Computed values

Q: What does r²SCAN give for La$_{6}$Ag$_{5}$ (Immm)?
A: The states at the Fermi level per eV per atom of its element (La 5d) is 1.51, the states at the Fermi level per eV per atom of its element (La 4f) is 0.14 and the states at the Fermi level per eV per atom of its element (Ag 4d) is 0.090.